First-principles data

rock salt PaAs by PBEsol + spin-orbit coupling => resistivity temperature coefficient α at 300 K 0.35 % per K, volume resistivity at 77 K 2.5 μΩ cm, ρ_wire (8 nm, 300 K, best of three axes) 25 μΩ cm, current-weighted MFP at 300 K 15 nm, Drude momentum relaxation time at 300 K 59 fs, electronic contribution to the thermal conductivity at 300 K (Wiedemann–Franz law) 53 W/m·K
rock salt ThSe by PBEsol + spin-orbit coupling => resistivity temperature coefficient α at 300 K 0.34 % per K, volume resistivity at 77 K 3.1 μΩ cm, ρ_wire (8 nm, 300 K, best of three axes) 24 μΩ cm, current-weighted MFP at 300 K 8.1 nm, Drude momentum relaxation time at 300 K 12 fs, electronic contribution to the thermal conductivity at 300 K (Wiedemann–Franz law) 52 W/m·K
Ti6ON2 (P-31m) by DFT (r2SCAN) => resistivity temperature coefficient α at 300 K 0.44 % per K, volume resistivity at 77 K 3.3 μΩ cm, ρ_wire (8 nm, 300 K, best of three axes) 44 μΩ cm, current-weighted MFP at 300 K 3.8 nm, Drude momentum relaxation time at 300 K 11 fs, electronic contribution to the thermal conductivity at 300 K (Wiedemann–Franz law) 15 W/m·K
La3As2Te (P-3m1) by DFT (r2SCAN) => resistivity temperature coefficient α at 300 K 0.35 % per K, volume resistivity at 77 K 4.4 μΩ cm, ρ_wire (8 nm, 300 K, best of three axes) 51 μΩ cm, current-weighted MFP at 300 K 13 nm, Drude momentum relaxation time at 300 K 21 fs, electronic contribution to the thermal conductivity at 300 K (Wiedemann–Franz law) 29 W/m·K